According to HSE06+SOC, holes in YBS3 (space group P21/c) has a Seebeck coefficient at 600 K (doping 1e+18 per cm³) of 697 μV/K, a Seebeck coefficient at 600 K (doping 1e+19 per cm³) of 498 μV/K, a Seebeck coefficient at 600 K (doping 1e+20 per cm³) of 303 μV/K and a Seebeck coefficient at 600 K (doping 1e+21 per cm³) of 130 μV/K.
According to r2SCAN+SOC, free holes in strontium selenate (SrSeO4) (space group P2_1/c, no. 14) (remark: The holes are so heavy that they may hop rather than move in bands, which the calculation assumes) has a Seebeck coefficient at 600 K (doping 1e+18 per cm³) of 823 μV/K, a Seebeck coefficient at 600 K (doping 1e+19 per cm³) of 625 μV/K, a Seebeck coefficient at 600 K (doping 1e+20 per cm³) of 426 μV/K and a Seebeck coefficient at 600 K (doping 1e+21 per cm³) of 228 μV/K.
According to HSE06+SOC, free holes in TlHgCl3 (space group Pnma, no. 62) has a Seebeck coefficient at 600 K (doping 1e+18 per cm³) of 688 μV/K, a Seebeck coefficient at 600 K (doping 1e+19 per cm³) of 490 μV/K, a Seebeck coefficient at 600 K (doping 1e+20 per cm³) of 293 μV/K and a Seebeck coefficient at 600 K (doping 1e+21 per cm³) of 110 μV/K.
At the HSE06+SOC level, conduction-band electrons in iridium trifluoride (IrF3) (space group R-3c, no. 167) shows a Seebeck coefficient at 600 K (doping 1e+18 per cm³) of -836 μV/K, a Seebeck coefficient at 600 K (doping 1e+19 per cm³) of -638 μV/K, a Seebeck coefficient at 600 K (doping 1e+20 per cm³) of -440 μV/K and a Seebeck coefficient at 600 K (doping 1e+21 per cm³) of -244 μV/K.
According to HSE06+SOC, conduction-band electrons in GaAlP2 (space group R3m, no. 160) has a Seebeck coefficient at 600 K (doping 1e+18 per cm³) of -584 μV/K, a Seebeck coefficient at 600 K (doping 1e+19 per cm³) of -386 μV/K, a Seebeck coefficient at 600 K (doping 1e+20 per cm³) of -197 μV/K and a Seebeck coefficient at 600 K (doping 1e+21 per cm³) of -75 μV/K.
At the HSE06 hybrid DFT level, conduction-band electrons in LiSmGe (space group P-62m, no. 189) shows a Seebeck coefficient at 600 K (doping 1e+20 per cm³) of -73 μV/K and a Seebeck coefficient at 600 K (doping 1e+21 per cm³) of -19 μV/K.
According to r2SCAN+SOC, free holes in SrCd2P2 (space group P-3m1, no. 164) has a Seebeck coefficient at 600 K (doping 1e+18 per cm³) of 590 μV/K, a Seebeck coefficient at 600 K (doping 1e+19 per cm³) of 394 μV/K, a Seebeck coefficient at 600 K (doping 1e+20 per cm³) of 212 μV/K and a Seebeck coefficient at 600 K (doping 1e+21 per cm³) of 73 μV/K.
According to HSE06+SOC, free holes in RhGa3 (space group P4_2/mnm, no. 136) has a Seebeck coefficient at 600 K (doping 1e+18 per cm³) of 4 μV/K, a Seebeck coefficient at 600 K (doping 1e+19 per cm³) of 5 μV/K, a Seebeck coefficient at 600 K (doping 1e+20 per cm³) of 7 μV/K and a Seebeck coefficient at 600 K (doping 1e+21 per cm³) of 15 μV/K.
According to HSE06+SOC, free holes in GaAlN2 (space group Pmc2_1, no. 26) has a Seebeck coefficient at 600 K (doping 1e+18 per cm³) of 738 μV/K, a Seebeck coefficient at 600 K (doping 1e+19 per cm³) of 540 μV/K, a Seebeck coefficient at 600 K (doping 1e+20 per cm³) of 344 μV/K and a Seebeck coefficient at 600 K (doping 1e+21 per cm³) of 166 μV/K.
At the HSE06+SOC level, electrons in InAlF4 (space group C2/c) shows a Seebeck coefficient at 600 K (doping 1e+18 per cm³) of -678 μV/K, a Seebeck coefficient at 600 K (doping 1e+19 per cm³) of -479 μV/K, a Seebeck coefficient at 600 K (doping 1e+20 per cm³) of -281 μV/K and a Seebeck coefficient at 600 K (doping 1e+21 per cm³) of -95 μV/K.
At the r2SCAN+SOC level, conduction-band electrons in scandium(III) telluride (Sc2Te3) (space group P2_1/m, no. 11) (remark: The undoped crystal's own electrons and holes change the coefficient by 10 μV/K or more up to 10¹⁸ per cm³ at 300 K, up to 10¹⁹ at 600 K and up to 10²⁰ at 900 K, and the second set's often at heavier doping and lower temperature too. Those values, of which some even have their sign reversed, hang on the gap, and on giving electrons and holes the same relaxation time. r2SCAN usually makes a gap too narrow. HSE06 gives these bands a gap of 0.56 eV) shows a Seebeck coefficient at 600 K (doping 1e+18 per cm³) of 40 μV/K, a Seebeck coefficient at 600 K (doping 1e+19 per cm³) of -139 μV/K, a Seebeck coefficient at 600 K (doping 1e+20 per cm³) of -276 μV/K and a Seebeck coefficient at 600 K (doping 1e+21 per cm³) of -107 μV/K.
According to HSE06+SOC, free holes in scandium bromide (ScBr3) (space group R-3, no. 148) has a Seebeck coefficient at 600 K (doping 1e+18 per cm³) of 679 μV/K, a Seebeck coefficient at 600 K (doping 1e+19 per cm³) of 481 μV/K, a Seebeck coefficient at 600 K (doping 1e+20 per cm³) of 288 μV/K and a Seebeck coefficient at 600 K (doping 1e+21 per cm³) of 117 μV/K.
At the r2SCAN+SOC level, conduction-band electrons in LiCuO (space group I4/mmm, no. 139) shows a Seebeck coefficient at 600 K (doping 1e+18 per cm³) of -582 μV/K, a Seebeck coefficient at 600 K (doping 1e+19 per cm³) of -385 μV/K, a Seebeck coefficient at 600 K (doping 1e+20 per cm³) of -198 μV/K and a Seebeck coefficient at 600 K (doping 1e+21 per cm³) of -74 μV/K.
According to HSE06+SOC, free holes in chromyl fluoride (CrO2F2) (space group P2_1/c, no. 14) (remark: The holes are so heavy that they may hop rather than move in bands, which the calculation assumes) has a Seebeck coefficient at 600 K (doping 1e+18 per cm³) of 860 μV/K, a Seebeck coefficient at 600 K (doping 1e+19 per cm³) of 661 μV/K, a Seebeck coefficient at 600 K (doping 1e+20 per cm³) of 463 μV/K and a Seebeck coefficient at 600 K (doping 1e+21 per cm³) of 263 μV/K.
According to r2SCAN+SOC, conduction-band electrons in monoclinic LiYO2 (space group P2_1/c, no. 14) has a Seebeck coefficient at 600 K (doping 1e+18 per cm³) of -495 μV/K, a Seebeck coefficient at 600 K (doping 1e+19 per cm³) of -299 μV/K and a Seebeck coefficient at 600 K (doping 1e+20 per cm³) of -125 μV/K.
According to r2SCAN+SOC, electrons in Sr3InP3 (space group Pnma) has a Seebeck coefficient at 600 K (doping 1e+18 per cm³) of -531 μV/K, a Seebeck coefficient at 600 K (doping 1e+19 per cm³) of -335 μV/K, a Seebeck coefficient at 600 K (doping 1e+20 per cm³) of -156 μV/K and a Seebeck coefficient at 600 K (doping 1e+21 per cm³) of -31 μV/K.